According to MACE-MPA-0 (machine-learned potential), Hf₄N in Pm3̄m, cubic has a unit-cell volume (5 atoms) of 90.56 Å³. According to PBE+U, NiFeAlO₄ in Imma, orthorhombic has a unit-cell volume of 290.1 Å³ and a number of formula units Z of 4. At the rev-vdW-DF2 level, HfZr₂VSe₈ in P2/m, monoclinic shows a unit-cell volume of 284.3 Å³ and a number of formula units Z of 1. At the LAK level, LiCdCl₃ in Pm3̄m, cubic shows a unit-cell volume (Z = 1) of 141.7 Å³. At the r²SCAN level, LiH2N in Cm shows a unit-cell volume (8 atoms) of 60.74 Å³. At the r2SCAN+rVV10 level, Cs3KAu2Br2 in P4/mmm shows a unit-cell volume of 286.1 Å³ and a number of formula units Z of 1. According to r²SCAN, Si₇P₃H₁₃ in P1, triclinic has a unit-cell volume (23 atoms) of 450.6 Å³. According to r²SCAN, Li₂Cu₅S₅ in P3m1, trigonal has a unit-cell volume (Z = 2) of 376.3 Å³. At the rev-vdW-DF2 level, Pb₃SeTe₂ in Immm, orthorhombic shows a unit-cell volume of 410.1 Å³ and a number of formula units Z of 2. According to revPBE, chalcopyrite AgInS2 in I-42d has a unit-cell volume (Z = 4) of 417.1 Å³. According to PBE, Os₂TiSi in Fm3̄m, cubic has a unit-cell volume of 220.2 Å³, a number of atoms in the cell of 16 and a volume per atom of 13.76 Å³. At the SevenNet-l3i5 (machine-learned potential) level, NaScAg₂Cl₆ in R3, rhombohedral shows a unit-cell volume (hexagonal axes, 30 atoms) of 751.5 Å³. According to HSE06, RaPtBr2Cl4 in C2 has a unit-cell volume of 490.0 Å³ and a number of formula units Z of 2. According to PBEsol, VSe in Cmcm, orthorhombic has a unit-cell volume of 133.5 Å³ and a number of formula units Z of 4. According to LDA, NbPtS₂Se₂ in P3̄m1, trigonal has a unit-cell volume (6 atoms) of 116.0 Å³. At the PBE+U level, Sr₂Ni₂Zn₅F₁₈ in P1̄, triclinic shows a unit-cell volume of 346.4 Å³, a number of atoms in the cell of 27 and a volume per atom of 12.83 Å³. At the SCAN level, Mo₃Zr₂N₅ in R3̄m, rhombohedral shows a unit-cell volume (hexagonal axes) of 324.0 Å³, a number of formula units Z of 3 and a volume per atom of 10.80 Å³. At the r2SCAN+rVV10 level, CsLiUSe3 in Cmcm shows a unit-cell volume of 718.1 Å³ and a number of formula units Z of 4. At the HSE03 level, Hg₄SSeTe₂ in P3m1, trigonal shows a unit-cell volume (8 atoms) of 252.8 Å³. According to PET-MAD-S 1.6 (machine-learned potential), Mg₂Zn₄Se₄STe in P1, triclinic has a unit-cell volume of 291.4 Å³, a number of formula units Z of 1 and a volume per atom of 24.28 Å³. At the r²SCAN level, Sr₂InGe in P2₁/m, monoclinic shows a unit-cell volume (8 atoms) of 260.5 Å³. At the r2SCAN+rVV10 level, Mg₂Pt₃In in P4/mmm, tetragonal shows a unit-cell volume of 95.94 Å³ and a number of atoms in the cell of 6. According to MACE-MPA-0 (machine-learned potential), Pb6STeSe4 in Cm has a unit-cell volume (24 atoms) of 734.0 Å³ and a volume per atom of 30.58 Å³. At the PET-OMAD-S (machine-learned potential) level, NaAgC₂ in P4/mmm, tetragonal shows a unit-cell volume of 72.99 Å³ and a number of atoms in the cell of 4. According to r2SCAN+U+rVV10, RbHg₂MnCl₈ in P1̄, triclinic has a unit-cell volume of 311.5 Å³ and a number of formula units Z of 1. At the r2SCAN+D3(BJ) level, BiInTe3 in Cm shows a unit-cell volume of 331.9 Å³, a number of atoms in the cell of 10 and a volume per atom of 33.19 Å³. According to r²SCAN, MgCu₂ Laves phase has a unit-cell volume (Z = 8) of 337.1 Å³. According to r²SCAN, HfZr₇C₄P in R3m, rhombohedral has a unit-cell volume (hexagonal axes, Z = 3) of 672.3 Å³ and a volume per atom of 17.24 Å³. According to PBEsol, WRuP₂ in Pmn2₁, orthorhombic has a unit-cell volume (8 atoms) of 109.7 Å³ and a volume per atom of 13.72 Å³. At the r²SCAN level, L21 Ru₂VSi shows a unit-cell volume of 205.3 Å³ and a number of formula units Z of 4. At the r²SCAN level, RbLaIr₄Ge₂Si₂ in P4/mmm, tetragonal shows a unit-cell volume (Z = 1) of 205.1 Å³. According to PET-OMAD-S (machine-learned potential), Sr₂Pt₂Cd in Immm, orthorhombic has a unit-cell volume of 241.3 Å³ and a number of formula units Z of 2.